DFT results

Crystal & Symmetry & Method & Result \\
\hline
La4CoZn & F-43m & r2SCAN & EFG tensor eigenvalue V$_{zz}$ for Co 4.42 ×10²¹ V/m²; (V$_{xx}$ − V$_{yy}$)/V$_{zz}$ at the Co site 0.00; Co quadrupolar coupling magnitude 44.9 MHz; highest nuclear quadrupole resonance frequency of cobalt 9.61 MHz; EFG tensor eigenvalue V$_{zz}$ for Zn -0.40 ×10²¹ V/m²; (V$_{xx}$ − V$_{yy}$)/V$_{zz}$ at the Zn site 0.00 \\
V5W4Mn & P4/mmm & r2SCAN & EFG tensor eigenvalue V$_{zz}$ for Mn -2.72 ×10²¹ V/m²; (V$_{xx}$ − V$_{yy}$)/V$_{zz}$ at the Mn site 0.00; Mn quadrupolar coupling magnitude 21.7 MHz; highest nuclear quadrupole resonance frequency of manganese 6.52 MHz \\
Au$_4$ZrMg & C2/m, No. 12 & r2SCAN & EFG tensor eigenvalue V$_{zz}$ for Mg 0.41 ×10²¹ V/m²; (V$_{xx}$ − V$_{yy}$)/V$_{zz}$ at the Mg site 0.93; Mg quadrupolar coupling magnitude 1.95 MHz; highest nuclear quadrupole resonance frequency of magnesium 0.522 MHz; EFG tensor eigenvalue V$_{zz}$ for Zr 3.26 ×10²¹ V/m²; (V$_{xx}$ − V$_{yy}$)/V$_{zz}$ at the Zr site 0.60 \\
HgCrMoF6 & P-31c & r2SCAN+U & EFG tensor eigenvalue V$_{zz}$ for Cr 1.13 ×10²¹ V/m²; (V$_{xx}$ − V$_{yy}$)/V$_{zz}$ at the Cr site 0.00; Cr quadrupolar coupling magnitude 4.10 MHz; highest nuclear quadrupole resonance frequency of chromium 2.05 MHz; EFG tensor eigenvalue V$_{zz}$ for Mo 4.48 ×10²¹ V/m²; (V$_{xx}$ − V$_{yy}$)/V$_{zz}$ at the Mo site 0.00 \\
Ni$_5$GeB$_2$ & I4/mcm, No. 140 & r2SCAN & EFG tensor eigenvalue V$_{zz}$ for Ge 2.53 ×10²¹ V/m²; (V$_{xx}$ − V$_{yy}$)/V$_{zz}$ at the Ge site 0.00; Ge quadrupolar coupling magnitude 12.0 MHz; highest nuclear quadrupole resonance frequency of germanium 2.00 MHz; EFG tensor eigenvalue V$_{zz}$ for B -0.18 ×10²¹ V/m²; (V$_{xx}$ − V$_{yy}$)/V$_{zz}$ at the B site 0.79 \\
ReAg$_2$RbBr$_8$ & P-1, No. 2 & r2SCAN+rVV10 & EFG tensor eigenvalue V$_{zz}$ for Re 9.53 ×10²¹ V/m²; (V$_{xx}$ − V$_{yy}$)/V$_{zz}$ at the Re site 0.81; Re quadrupolar coupling magnitude 447 MHz; highest nuclear quadrupole resonance frequency of rhenium 122 MHz \\
AuSrF$_4$ & I4/mcm, No. 140 & r2SCAN & EFG tensor eigenvalue V$_{zz}$ for Sr 4.10 ×10²¹ V/m²; (V$_{xx}$ − V$_{yy}$)/V$_{zz}$ at the Sr site 0.00; Sr quadrupolar coupling magnitude 30.2 MHz; highest nuclear quadrupole resonance frequency of strontium 5.04 MHz; EFG tensor eigenvalue V$_{zz}$ for F 11.4 ×10²¹ V/m²; (V$_{xx}$ − V$_{yy}$)/V$_{zz}$ at the F site 0.18 \\
AlPdMg & Pbcm, No. 57 & r2SCAN & EFG tensor eigenvalue V$_{zz}$ for Mg -1.06 ×10²¹ V/m²; (V$_{xx}$ − V$_{yy}$)/V$_{zz}$ at the Mg site 0.68; Mg quadrupolar coupling magnitude 5.09 MHz; highest nuclear quadrupole resonance frequency of magnesium 1.42 MHz; EFG tensor eigenvalue V$_{zz}$ for Pd 3.53 ×10²¹ V/m²; (V$_{xx}$ − V$_{yy}$)/V$_{zz}$ at the Pd site 0.35 \\
NpBPO & Pmc2$_1$, No. 26 & r2SCAN & EFG tensor eigenvalue V$_{zz}$ for B 1.58 ×10²¹ V/m²; (V$_{xx}$ − V$_{yy}$)/V$_{zz}$ at the B site 0.41; B quadrupolar coupling magnitude 1.56 MHz; highest nuclear quadrupole resonance frequency of boron 0.799 MHz; EFG tensor eigenvalue V$_{zz}$ for P 4.41 ×10²¹ V/m²; (V$_{xx}$ − V$_{yy}$)/V$_{zz}$ at the P site 0.63 \\
VPu$_2$Tl$_3$Se$_6$ & C2/m, No. 12 & r2SCAN+rVV10 & EFG tensor eigenvalue V$_{zz}$ for V 1.93 ×10²¹ V/m²; (V$_{xx}$ − V$_{yy}$)/V$_{zz}$ at the V site 0.09; V quadrupolar coupling magnitude 2.43 MHz; highest nuclear quadrupole resonance frequency of vanadium 0.520 MHz \\
hexagonal Mn$_5$Si$_3$ & P6$_3$/mcm, No. 193 & r2SCAN & EFG tensor eigenvalue V$_{zz}$ for Si 3.44 ×10²¹ V/m²; (V$_{xx}$ − V$_{yy}$)/V$_{zz}$ at the Si site 0.86 \\
Rh$_2$K$_3$O$_6$ & R-3, No. 148 & r2SCAN & EFG tensor eigenvalue V$_{zz}$ for K -2.65 ×10²¹ V/m²; (V$_{xx}$ − V$_{yy}$)/V$_{zz}$ at the K site 0.95; K quadrupolar coupling magnitude 3.86 MHz; highest nuclear quadrupole resonance frequency of potassium 2.20 MHz \\
Cu$_3$PS$_4$ & Pmn2$_1$, No. 31 & r2SCAN & EFG tensor eigenvalue V$_{zz}$ for P 0.22 ×10²¹ V/m²; (V$_{xx}$ − V$_{yy}$)/V$_{zz}$ at the P site 0.57 \\
CdHgMg$_2$S$_4$ & I-42m, No. 121 & r2SCAN & EFG tensor eigenvalue V$_{zz}$ for Mg 0.39 ×10²¹ V/m²; (V$_{xx}$ − V$_{yy}$)/V$_{zz}$ at the Mg site 0.00; Mg quadrupolar coupling magnitude 1.89 MHz; highest nuclear quadrupole resonance frequency of magnesium 0.567 MHz; EFG tensor eigenvalue V$_{zz}$ for Cd -1.82 ×10²¹ V/m²; (V$_{xx}$ − V$_{yy}$)/V$_{zz}$ at the Cd site 0.00 \\
CuSc$_2$Ge$_2$ & C2/m, No. 12 & r2SCAN & EFG tensor eigenvalue V$_{zz}$ for Cu 1.24 ×10²¹ V/m²; (V$_{xx}$ − V$_{yy}$)/V$_{zz}$ at the Cu site 0.53; Cu quadrupolar coupling magnitude 6.58 MHz; highest nuclear quadrupole resonance frequency of copper 3.44 MHz \\
Ca3Ni4Ga4 & I-43m & r2SCAN & EFG tensor eigenvalue V$_{zz}$ for Ca -5.63 ×10²¹ V/m²; (V$_{xx}$ − V$_{yy}$)/V$_{zz}$ at the Ca site 0.00; Ca quadrupolar coupling magnitude 5.56 MHz; highest nuclear quadrupole resonance frequency of calcium 1.19 MHz; EFG tensor eigenvalue V$_{zz}$ for Ni -0.63 ×10²¹ V/m²; (V$_{xx}$ − V$_{yy}$)/V$_{zz}$ at the Ni site 0.00 \\
Na2TeO4 & Pbcn & r2SCAN & EFG tensor eigenvalue V$_{zz}$ for Te 12.1 ×10²¹ V/m²; (V$_{xx}$ − V$_{yy}$)/V$_{zz}$ at the Te site 0.76 \\
Ru$_3$Co$_3$Nb$_2$ & Pmmm, No. 47 & r2SCAN & EFG tensor eigenvalue V$_{zz}$ for Nb 0.94 ×10²¹ V/m²; (V$_{xx}$ − V$_{yy}$)/V$_{zz}$ at the Nb site 0.19; Nb quadrupolar coupling magnitude 7.27 MHz; highest nuclear quadrupole resonance frequency of niobium 1.21 MHz \\
Zn$_2$V$_3$N & P4$_1$32, No. 213 & r2SCAN & EFG tensor eigenvalue V$_{zz}$ for V 6.50 ×10²¹ V/m²; (V$_{xx}$ − V$_{yy}$)/V$_{zz}$ at the V site 0.27; V quadrupolar coupling magnitude 8.18 MHz; highest nuclear quadrupole resonance frequency of vanadium 1.74 MHz; EFG tensor eigenvalue V$_{zz}$ for Zn -1.87 ×10²¹ V/m²; (V$_{xx}$ − V$_{yy}$)/V$_{zz}$ at the Zn site 0.00 \\
Co3GeSb5 & P2/m & r2SCAN & EFG tensor eigenvalue V$_{zz}$ for Ge -11.4 ×10²¹ V/m²; (V$_{xx}$ − V$_{yy}$)/V$_{zz}$ at the Ge site 0.23; Ge quadrupolar coupling magnitude 54.2 MHz; highest nuclear quadrupole resonance frequency of germanium 9.00 MHz \\
ZnRhBa$_2$ & P6$_3$/mmc, No. 194 & r2SCAN+rVV10 & EFG tensor eigenvalue V$_{zz}$ for Zn 8.18 ×10²¹ V/m²; (V$_{xx}$ − V$_{yy}$)/V$_{zz}$ at the Zn site 0.00; Zn quadrupolar coupling magnitude 24.1 MHz; highest nuclear quadrupole resonance frequency of zinc 7.24 MHz \\
Y4PdAg2Ga & R-3m & r2SCAN & EFG tensor eigenvalue V$_{zz}$ for Ag -0.46 ×10²¹ V/m²; (V$_{xx}$ − V$_{yy}$)/V$_{zz}$ at the Ag site 0.00; EFG tensor eigenvalue V$_{zz}$ for Ga -1.44 ×10²¹ V/m²; (V$_{xx}$ − V$_{yy}$)/V$_{zz}$ at the Ga site 0.00; Ga quadrupolar coupling magnitude 5.95 MHz; highest nuclear quadrupole resonance frequency of gallium 2.98 MHz \\
K3Cr3TiO8 & R-3m & r2SCAN+U & EFG tensor eigenvalue V$_{zz}$ for K -6.56 ×10²¹ V/m²; (V$_{xx}$ − V$_{yy}$)/V$_{zz}$ at the K site 0.51; K quadrupolar coupling magnitude 9.57 MHz; highest nuclear quadrupole resonance frequency of potassium 4.99 MHz; EFG tensor eigenvalue V$_{zz}$ for Cr -1.46 ×10²¹ V/m²; (V$_{xx}$ − V$_{yy}$)/V$_{zz}$ at the Cr site 0.45 \\
Ac$_2$ONI & I-4m2, No. 119 & r2SCAN+rVV10 & EFG tensor eigenvalue V$_{zz}$ for N 0.45 ×10²¹ V/m²; (V$_{xx}$ − V$_{yy}$)/V$_{zz}$ at the N site 0.00; N quadrupolar coupling magnitude 0.223 MHz; highest nuclear quadrupole resonance frequency of nitrogen 0.167 MHz; EFG tensor eigenvalue V$_{zz}$ for I -4.28 ×10²¹ V/m²; (V$_{xx}$ − V$_{yy}$)/V$_{zz}$ at the I site 0.00 \\
InIr$_2$La$_5$ & I4/mcm, No. 140 & r2SCAN & EFG tensor eigenvalue V$_{zz}$ for In -6.37 ×10²¹ V/m²; (V$_{xx}$ − V$_{yy}$)/V$_{zz}$ at the In site 0.00; In quadrupolar coupling magnitude 119 MHz; highest nuclear quadrupole resonance frequency of indium 19.8 MHz \\
C$_{12}$H$_{36}$I$_4$O$_6$S$_6$Zn & R-3, No. 148 & r2SCAN+rVV10 & EFG tensor eigenvalue V$_{zz}$ for Zn 0.42 ×10²¹ V/m²; (V$_{xx}$ − V$_{yy}$)/V$_{zz}$ at the Zn site 0.00; Zn quadrupolar coupling magnitude 1.23 MHz; highest nuclear quadrupole resonance frequency of zinc 0.368 MHz; EFG tensor eigenvalue V$_{zz}$ for O 16.9 ×10²¹ V/m²; (V$_{xx}$ − V$_{yy}$)/V$_{zz}$ at the O site 0.19 \\
Ca3Zn & Pnma & r2SCAN & EFG tensor eigenvalue V$_{zz}$ for Zn -2.65 ×10²¹ V/m²; (V$_{xx}$ − V$_{yy}$)/V$_{zz}$ at the Zn site 0.55; Zn quadrupolar coupling magnitude 7.80 MHz; highest nuclear quadrupole resonance frequency of zinc 2.22 MHz \\
PtY$_2$Si$_2$ & P4/mbm, No. 127 & r2SCAN & EFG tensor eigenvalue V$_{zz}$ for Y -0.81 ×10²¹ V/m²; EFG tensor eigenvalue V$_{zz}$ for Si -3.51 ×10²¹ V/m² \\
AgYRaTe$_3$ & Cmcm, No. 63 & r2SCAN+rVV10 & EFG tensor eigenvalue V$_{zz}$ for Ag -1.36 ×10²¹ V/m²; (V$_{xx}$ − V$_{yy}$)/V$_{zz}$ at the Ag site 0.75; EFG tensor eigenvalue V$_{zz}$ for Ra -1.08 ×10²¹ V/m²; (V$_{xx}$ − V$_{yy}$)/V$_{zz}$ at the Ra site 0.62; EFG tensor eigenvalue V$_{zz}$ for Y 1.71 ×10²¹ V/m²; (V$_{xx}$ − V$_{yy}$)/V$_{zz}$ at the Y site 0.69 \\
Al$_2$GaAgSr & Imm2, No. 44 & r2SCAN & EFG tensor eigenvalue V$_{zz}$ for Sr 1.83 ×10²¹ V/m²; (V$_{xx}$ − V$_{yy}$)/V$_{zz}$ at the Sr site 0.02; Sr quadrupolar coupling magnitude 13.5 MHz; highest nuclear quadrupole resonance frequency of strontium 2.25 MHz; EFG tensor eigenvalue V$_{zz}$ for Ag -2.13 ×10²¹ V/m²; (V$_{xx}$ − V$_{yy}$)/V$_{zz}$ at the Ag site 0.96 \\
CdCrPuO6 & P-31c & r2SCAN+U & EFG tensor eigenvalue V$_{zz}$ for O -5.40 ×10²¹ V/m²; (V$_{xx}$ − V$_{yy}$)/V$_{zz}$ at the O site 0.50; O quadrupolar coupling magnitude 3.34 MHz; highest nuclear quadrupole resonance frequency of oxygen 0.960 MHz \\
Rh$_3$MgLa$_2$Si$_4$ & P-4m2, No. 115 & r2SCAN & EFG tensor eigenvalue V$_{zz}$ for La 6.57 ×10²¹ V/m²; (V$_{xx}$ − V$_{yy}$)/V$_{zz}$ at the La site 0.48; La quadrupolar coupling magnitude 32.7 MHz; highest nuclear quadrupole resonance frequency of lanthanum 6.84 MHz; EFG tensor eigenvalue V$_{zz}$ for Mg 0.10 ×10²¹ V/m²; (V$_{xx}$ − V$_{yy}$)/V$_{zz}$ at the Mg site 0.00 \\